We ran r²SCAN on KTlZr₂Te₄ in R3̄m and found that its unit cell volume (hexagonal axes) is 756.7 Å³ and its number of atoms in the cell is 24.
We ran HSE on HfZr3Au4Al4 in Imm2 and found that its volume of the unit cell is 444.4 Å³, its number of atoms in the cell is 24 and its volume per atom is 18.52 Å³.
When CsUO₃Br in P2₁/m is calculated with PET-MAD-S 1.6 (machine-learned potential), the cell volume V is 290.5 Å³, the number of formula units Z is 2 and the volume per atom is 24.21 Å³.
When (BF₃)(PF₃) in Pna2₁ is calculated with r2SCAN+rVV10, the unit cell volume (32 atoms) is 459.2 Å³.
When Mg₂PdH₄ in I4/mmm is calculated with PET-MAD-S 1.6 (machine-learned potential), the conventional cell volume (14 atoms) is 126.6 Å³.
We ran r2SCAN+rVV10 on Al5AsO9 in Cmc21 and found that its volume of the unit cell is 677.4 Å³, its number of atoms in the cell is 60 and its volume per atom is 11.29 Å³.
We ran PET-OMat-S (machine-learned potential) on ErRu₂Sn in I4/mmm and found that its unit cell volume (Z = 2) is 142.2 Å³.
When BeZnGe₂As₄ in I4̄ is calculated with r²SCAN, the cell volume V is 337.9 Å³ and the number of atoms in the cell is 16.
We ran r²SCAN on CaLa₅PtCu in Amm2 and found that its unit cell volume is 516.8 Å³ and its number of formula units Z is 2.
We ran r²SCAN on W₃Ni in Pm3̄m and found that its cell volume (Z = 1) is 57.74 Å³.
We ran r²SCAN on HfMnZn2 in P63mc and found that its cell volume V is 377.5 Å³ and its number of atoms in the cell is 24.
When ordered In₀.₂₅Al₀.₇₅As₀.₅P₀.₅ in Pm is calculated with r²SCAN, the conventional cell volume (8 atoms) is 182.9 Å³.
When Ga₃B₅In₄P₈As₄ in C2 is calculated with r²SCAN, the volume of the unit cell is 891.6 Å³, the number of atoms in the cell is 48 and the volume per atom is 18.58 Å³.
When Sn₂CGe in Pmn2₁ is calculated with PET-OMat-S (machine-learned potential), the cell volume is 178.2 Å³ and the number of atoms in the cell is 8.
We ran TM on Zn₅Pb₃Si₄ in P4̄3m and found that its volume of the conventional unit cell is 253.0 Å³ and its number of atoms in the cell is 12.
We ran PBEsol+U on Cu2HgSiSe4 in I-42m and found that its cell volume is 354.0 Å³ and its number of atoms in the cell is 16.
We ran r²SCAN on Cs₂LiGaF₆ in P3̄m1 and found that its volume of the unit cell (Z = 1) is 169.7 Å³ and its volume per atom is 16.97 Å³.
When Ca₂MoO₄ in C2/m is calculated with r²SCAN, the unit cell volume (Z = 2) is 204.7 Å³ and the volume per atom is 14.62 Å³.
We ran optB86b-vdW on defect chalcopyrite HgGa2Se4 in I-4 and found that its volume of the conventional unit cell is 363.0 Å³ and its number of formula units Z is 2.
We ran DFT-LDA on B3 magnesium oxide and found that its unit cell volume is 92.62 Å³ and its number of atoms in the cell is 8.
We ran WC on Cs₂MoOF₅ in I4mm and found that its cell volume V is 359.8 Å³ and its number of atoms in the cell is 18.
When CeMgGa₃ in I4̄m2 is calculated with r2SCAN+rVV10, the cell volume (10 atoms) is 203.6 Å³.
When rutile tin dioxide is calculated with HSE, the volume of the unit cell (6 atoms) is 72.06 Å³ and the volume per atom is 12.01 Å³.
We ran GGA-PBEsol on SrAgAuSiTe3Se in P1 and found that its cell volume V (8 atoms) is 228.4 Å³ and its volume per atom is 28.55 Å³.